Computed values

| crystal | symmetry | system | method | strain energy [meV atom⁻¹] | avg. in-plane stress (+ = tension) [GPa] |
|---|---|---|---|---|---|
| Al5GaN5As | P1 | (001) in-plane biaxial strain of +2.4% | r2SCAN+D3(BJ)-ATM | 12.67 | 6.839 |